Simulation summary

According to DFT-PBEsol, cochromite (Cr₂CoO₄) (remark: not the ground state) has a unit cell volume of 569.2 Å³ and a number of formula units Z of 8.